With DFT-r2SCAN, we obtain for K<sub>3</sub>Er(SO<sub>4</sub>)<sub>3</sub> (space group Pc) a density of states effective mass for electrons of 0.65 mₑ, a conduction band effective density of states N<sub>c</sub> at 300 K of 1.3e+19 per cm³, an energy separation between the two lowest conduction bands of 0.45 eV, a hole DOS effective mass of 15 mₑ, a 300 K effective density of valence-band states N<sub>V</sub> of 1.5e+21 per cm³ and an E(VB) − E(VB−1) of 0.00 eV.

Calculations on LaMoN<sub>3</sub> (space group Pm) with DFT-r2SCAN yield a density of states effective mass for electrons of 0.56 mₑ, a conduction band effective density of states N<sub>c</sub> at 300 K of 1e+19 per cm³, an energy separation between the two lowest conduction bands of 1.53 eV, an effective mass of a hole (m*<sub>h</sub>) of 1.0 mₑ, a hole DOS effective mass of 1.9 mₑ and a 300 K effective density of valence-band states N<sub>V</sub> of 6.7e+19 per cm³.